First-principles data

* Sc4Ni2RhAu [#166]: r²SCAN convex hull distance ΔE_hull 33 meV atom⁻¹, cohesive energy Ec 4.97 eV/atom, total DOS at the Fermi energy 0.62 per eV per atom, unrenormalized Sommerfeld coefficient γ0 11.60 mJ/(mol K²), calculated density 7.33 g cm⁻³, formation energy E_f calculated with spin–orbit coupling (SOC) -0.696 eV/atom
* Sc3Zn4Sn2 [#12]: r²SCAN convex hull distance ΔE_hull 12 meV atom⁻¹, cohesive energy Ec 3.19 eV/atom, total DOS at the Fermi energy 0.47 per eV per atom, unrenormalized Sommerfeld coefficient γ0 9.99 mJ/(mol K²), calculated density 6.15 g cm⁻³, formation energy E_f calculated with spin–orbit coupling (SOC) -0.473 eV/atom
* LaAg2SnSe4 [#10]: r2SCAN+rVV10 convex hull distance ΔE_hull 87 meV atom⁻¹, cohesive energy Ec 3.97 eV/atom, total DOS at the Fermi energy 0.18 per eV per atom, unrenormalized Sommerfeld coefficient γ0 3.44 mJ/(mol K²), calculated density 6.73 g cm⁻³, formation energy E_f calculated with spin–orbit coupling (SOC) -0.864 eV/atom
* Sc2InSn2 [P4/mbm]: r²SCAN convex hull distance ΔE_hull 137 meV atom⁻¹, cohesive energy Ec 3.83 eV/atom, total DOS at the Fermi energy 0.62 per eV per atom, unrenormalized Sommerfeld coefficient γ0 7.30 mJ/(mol K²), calculated density 6.15 g cm⁻³, formation energy E_f calculated with spin–orbit coupling (SOC) -0.436 eV/atom
* LiMgPd2In2 [#164]: r²SCAN convex hull distance ΔE_hull 0.0 meV atom⁻¹, cohesive energy Ec 3.32 eV/atom, total DOS at the Fermi energy 0.25 per eV per atom, unrenormalized Sommerfeld coefficient γ0 3.48 mJ/(mol K²), calculated density 7.70 g cm⁻³
* Mg4InGa3 [#123]: r²SCAN convex hull distance ΔE_hull 64 meV atom⁻¹, cohesive energy Ec 2.32 eV/atom, total DOS at the Fermi energy 0.29 per eV per atom, unrenormalized Sommerfeld coefficient γ0 5.52 mJ/(mol K²), calculated density 4.41 g cm⁻³
* CuAu4Si [#123]: r²SCAN convex hull distance ΔE_hull 98 meV atom⁻¹, cohesive energy Ec 3.64 eV/atom, total DOS at the Fermi energy 0.38 per eV per atom, unrenormalized Sommerfeld coefficient γ0 5.46 mJ/(mol K²), calculated density 13.79 g cm⁻³, formation energy E_f calculated with spin–orbit coupling (SOC) 0.057 eV/atom
* NpPd5Al2 [#139]: r²SCAN convex hull distance ΔE_hull 0.0 meV atom⁻¹, cohesive energy Ec 4.86 eV/atom, total DOS at the Fermi energy 0.30 per eV per atom, unrenormalized Sommerfeld coefficient γ0 5.60 mJ/(mol K²), calculated density 10.58 g cm⁻³, formation energy E_f calculated with spin–orbit coupling (SOC) -0.844 eV/atom; vs experiment: Sommerfeld coefficient 200 mJ/(mol K²)
* bcc Au: r²SCAN convex hull distance ΔE_hull 20 meV atom⁻¹, cohesive energy Ec 3.40 eV/atom, total DOS at the Fermi energy 0.27 per eV per atom, unrenormalized Sommerfeld coefficient γ0 0.63 mJ/(mol K²), calculated density 18.56 g cm⁻³, formation energy E_f calculated with spin–orbit coupling (SOC) 0.021 eV/atom; vs experiment: Au (Fm-3m): cohesive energy 368.2 kJ/mol, or 3.816 eV per atom, Sommerfeld coefficient 0.74 mJ/(mol K²) (low-temperature calorimetry); Au (fc cubic, Fm-3m): density 19.3 g/cm³ (293 K)
* SrMg2Au2Zn2 [R-3m]: r²SCAN convex hull distance ΔE_hull 25 meV atom⁻¹, cohesive energy Ec 2.64 eV/atom, total DOS at the Fermi energy 0.44 per eV per atom, unrenormalized Sommerfeld coefficient γ0 7.28 mJ/(mol K²), calculated density 7.26 g cm⁻³, formation energy E_f calculated with spin–orbit coupling (SOC) -0.518 eV/atom
* NiCu2 [#164]: r²SCAN convex hull distance ΔE_hull 21 meV atom⁻¹, cohesive energy Ec 4.13 eV/atom, total DOS at the Fermi energy 0.47 per eV per atom, unrenormalized Sommerfeld coefficient γ0 3.30 mJ/(mol K²), calculated density 9.31 g cm⁻³
* Sr3Pd2As4 [C2/m]: r²SCAN convex hull distance ΔE_hull 7 meV atom⁻¹, cohesive energy Ec 3.83 eV/atom, total DOS at the Fermi energy 0.43 per eV per atom, unrenormalized Sommerfeld coefficient γ0 9.09 mJ/(mol K²), calculated density 5.98 g cm⁻³
* Sr3CaSn16 [Imm2]: r²SCAN convex hull distance ΔE_hull 69 meV atom⁻¹, cohesive energy Ec 3.27 eV/atom, total DOS at the Fermi energy 0.52 per eV per atom, unrenormalized Sommerfeld coefficient γ0 24.4 mJ/(mol K²), calculated density 6.39 g cm⁻³, formation energy E_f calculated with spin–orbit coupling (SOC) -0.285 eV/atom
* MoPdPt [#62]: r²SCAN convex hull distance ΔE_hull 3 meV atom⁻¹, cohesive energy Ec 5.39 eV/atom, total DOS at the Fermi energy 0.65 per eV per atom, unrenormalized Sommerfeld coefficient γ0 4.59 mJ/(mol K²), calculated density 14.71 g cm⁻³, formation energy E_f calculated with spin–orbit coupling (SOC) -0.247 eV/atom
* Ba6P3O [#36]: r2SCAN+rVV10 convex hull distance ΔE_hull 58 meV atom⁻¹, cohesive energy Ec 4.15 eV/atom, total DOS at the Fermi energy 0.24 per eV per atom, unrenormalized Sommerfeld coefficient γ0 5.7 mJ/(mol K²), calculated density 4.29 g cm⁻³
* Hf2Ni [I4/mcm]: r²SCAN convex hull distance ΔE_hull 13 meV atom⁻¹, cohesive energy Ec 6.11 eV/atom, total DOS at the Fermi energy 0.65 per eV per atom, unrenormalized Sommerfeld coefficient γ0 4.56 mJ/(mol K²), calculated density 12.98 g cm⁻³, formation energy E_f calculated with spin–orbit coupling (SOC) -0.328 eV/atom
* Fe7Rh [Im-3m]: r²SCAN convex hull distance ΔE_hull 7 meV atom⁻¹, cohesive energy Ec 4.84 eV/atom, total DOS at the Fermi energy 0.75 per eV per atom, unrenormalized Sommerfeld coefficient γ0 14.16 mJ/(mol K²), calculated density 8.43 g cm⁻³
* Sc5Ge2Te2 [#64]: r²SCAN convex hull distance ΔE_hull 30 meV atom⁻¹, cohesive energy Ec 4.70 eV/atom, total DOS at the Fermi energy 0.68 per eV per atom, unrenormalized Sommerfeld coefficient γ0 14.40 mJ/(mol K²), calculated density 5.25 g cm⁻³, formation energy E_f calculated with spin–orbit coupling (SOC) -1.094 eV/atom
* EuOsSi [#129]: r²SCAN convex hull distance ΔE_hull 0.0 meV atom⁻¹, cohesive energy Ec 5.55 eV/atom, total DOS at the Fermi energy 0.83 per eV per atom, unrenormalized Sommerfeld coefficient γ0 5.88 mJ/(mol K²), calculated density 9.76 g cm⁻³, formation energy E_f calculated with spin–orbit coupling (SOC) -0.561 eV/atom
* Hf3ZrC2S2 [#156]: r²SCAN convex hull distance ΔE_hull 0.0 meV atom⁻¹, cohesive energy Ec 7.25 eV/atom, total DOS at the Fermi energy 0.15 per eV per atom, unrenormalized Sommerfeld coefficient γ0 2.88 mJ/(mol K²), calculated density 9.88 g cm⁻³, formation energy E_f calculated with spin–orbit coupling (SOC) -1.504 eV/atom
* Mg3Ni2Sn3 [Cmcm]: r²SCAN convex hull distance ΔE_hull 81 meV atom⁻¹, cohesive energy Ec 3.20 eV/atom, total DOS at the Fermi energy 0.41 per eV per atom, unrenormalized Sommerfeld coefficient γ0 7.76 mJ/(mol K²), calculated density 5.80 g cm⁻³, formation energy E_f calculated with spin–orbit coupling (SOC) -0.173 eV/atom
* YCu5Ga2 [#71]: r²SCAN convex hull distance ΔE_hull 94 meV atom⁻¹, cohesive energy Ec 3.88 eV/atom, total DOS at the Fermi energy 0.38 per eV per atom, unrenormalized Sommerfeld coefficient γ0 7.28 mJ/(mol K²), calculated density 7.49 g cm⁻³
* Zr4NbNi4P4 [I4/m]: r²SCAN convex hull distance ΔE_hull 42 meV atom⁻¹, cohesive energy Ec 5.85 eV/atom, total DOS at the Fermi energy 0.66 per eV per atom, unrenormalized Sommerfeld coefficient γ0 20.2 mJ/(mol K²), calculated density 7.20 g cm⁻³
* Ba4CaAl5Sn [#187]: r²SCAN convex hull distance ΔE_hull 12 meV atom⁻¹, cohesive energy Ec 3.30 eV/atom, total DOS at the Fermi energy 0.22 per eV per atom, unrenormalized Sommerfeld coefficient γ0 5.7 mJ/(mol K²), calculated density 4.14 g cm⁻³, formation energy E_f calculated with spin–orbit coupling (SOC) -0.438 eV/atom